Computed values

Within r²SCAN, rhombohedral MgSSc₂ [R3̄m] is found to have a resistivity × MFP, worst axis of 18.5 ×10⁻¹⁶ Ω m².